{"compound": "monoclinic Nb4W3", "space_group": "Cm", "method": "r2SCAN", "ħω_p (intraband, unscreened) [eV]": 6.74, "smallest principal Drude plasma energy ħω_p [eV]": 6.05, "lowest bulk plasmon energy [eV]": 14.35, "−ε_1/ε_2 at 633 nm": 0.13, "solar-weighted absorptance of an optically thick sample [%]": 33, "daylight transmittance of a 10 nm film [%]": 19}
{"compound": "rhombohedral TaNbC2", "space_group": "R-3m", "method": "r2SCAN", "ħω_p (intraband, unscreened) [eV]": 7.29, "smallest principal Drude plasma energy ħω_p [eV]": 6.83, "lowest bulk plasmon energy [eV]": 18.35, "−ε_1/ε_2 at 633 nm": 0.67, "solar-weighted absorptance of an optically thick sample [%]": 34, "daylight transmittance of a 10 nm film [%]": 45}
{"compound": "rhombohedral La8P3NSe4", "space_group": "R-3m", "method": "r2SCAN+rVV10", "ħω_p (intraband, unscreened) [eV]": 3.09, "smallest principal Drude plasma energy ħω_p [eV]": 2.68, "lowest bulk plasmon energy [eV]": 1.59, "width of the transparent region above the plasmon frequency [eV]": 0.00, "solar-weighted absorptance of an optically thick sample [%]": 62, "daylight transmittance of a 10 nm film [%]": 76}
{"compound": "CaPt2Si2", "space_group": "P4/nmm", "method": "r2SCAN", "ħω_p (intraband, unscreened) [eV]": 4.95, "smallest principal Drude plasma energy ħω_p [eV]": 2.18, "lowest bulk plasmon energy [eV]": 18.15, "−ε_1/ε_2 at 633 nm": 0.74, "solar-weighted absorptance of an optically thick sample [%]": 34, "daylight transmittance of a 10 nm film [%]": 37}
{"compound": "orthorhombic Mg3ZrPt4", "space_group": "Pmma", "method": "r2SCAN", "ħω_p (intraband, unscreened) [eV]": 4.41, "smallest principal Drude plasma energy ħω_p [eV]": 3.78, "lowest bulk plasmon energy [eV]": 14.30, "−ε_1/ε_2 at 633 nm": 0.22, "solar-weighted absorptance of an optically thick sample [%]": 37, "daylight transmittance of a 10 nm film [%]": 22}
{"compound": "tetragonal Pr9Ga4", "space_group": "I4/m", "method": "r2SCAN", "ħω_p (intraband, unscreened) [eV]": 1.94, "smallest principal Drude plasma energy ħω_p [eV]": 1.71, "lowest bulk plasmon energy [eV]": 12.40, "−ε_1/ε_2 at 633 nm": 0.08, "solar-weighted absorptance of an optically thick sample [%]": 42, "daylight transmittance of a 10 nm film [%]": 21}
{"compound": "orthorhombic tin antimonide", "space_group": "Cmcm", "method": "r2SCAN+rVV10", "ħω_p (intraband, unscreened) [eV]": 6.98, "smallest principal Drude plasma energy ħω_p [eV]": 2.56, "lowest bulk plasmon energy [eV]": 14.53, "−ε_1/ε_2 at 633 nm": 0.41, "solar-weighted absorptance of an optically thick sample [%]": 30}
{"compound": "Ti6OS2", "space_group": "C2/m", "method": "r2SCAN", "ħω_p (intraband, unscreened) [eV]": 2.26, "lowest bulk plasmon energy [eV]": 19.96, "−ε_1/ε_2 at 633 nm": 0.05, "solar-weighted absorptance of an optically thick sample [%]": 40, "daylight transmittance of a 10 nm film [%]": 20, "width of the photon-energy range with hyperbolic dispersion [eV]": 0.00}
{"compound": "monoclinic LaMg9Ag3", "space_group": "C2/m", "method": "r2SCAN", "ħω_p (intraband, unscreened) [eV]": 3.98, "smallest principal Drude plasma energy ħω_p [eV]": 3.63, "lowest bulk plasmon energy [eV]": 10.05, "−ε_1/ε_2 at 633 nm": 0.90, "solar-weighted absorptance of an optically thick sample [%]": 27, "daylight transmittance of a 10 nm film [%]": 27}
{"compound": "Rb2K2Hg2O", "space_group": "C2/m", "method": "r2SCAN", "ħω_p (intraband, unscreened) [eV]": 2.03, "smallest principal Drude plasma energy ħω_p [eV]": 0.84, "lowest bulk plasmon energy [eV]": 2.38, "width of the transparent region above the plasmon frequency [eV]": 0.00, "solar-weighted absorptance of an optically thick sample [%]": 63, "daylight transmittance of a 10 nm film [%]": 69}
{"compound": "monoclinic Pd4AgSe", "space_group": "P2_1/m", "method": "r2SCAN", "ħω_p (intraband, unscreened) [eV]": 3.06, "smallest principal Drude plasma energy ħω_p [eV]": 2.27, "−ε_1/ε_2 at 633 nm": 0.28, "solar-weighted absorptance of an optically thick sample [%]": 39, "daylight transmittance of a 10 nm film [%]": 25, "width of the photon-energy range with hyperbolic dispersion [eV]": 0.00}
{"compound": "monoclinic SrCuIn", "space_group": "C2/m", "method": "r2SCAN", "ħω_p (intraband, unscreened) [eV]": 3.79, "smallest principal Drude plasma energy ħω_p [eV]": 2.75, "lowest bulk plasmon energy [eV]": 10.61, "−ε_1/ε_2 at 633 nm": 0.52, "solar-weighted absorptance of an optically thick sample [%]": 37, "daylight transmittance of a 10 nm film [%]": 35}